DFT results

Task: estimate the PET-MAD-S 1.6 (machine-learned potential) result for SiSn in P63/mmc.
Answer: volume of the unit cell 91.78 Å³ and number of formula units Z 2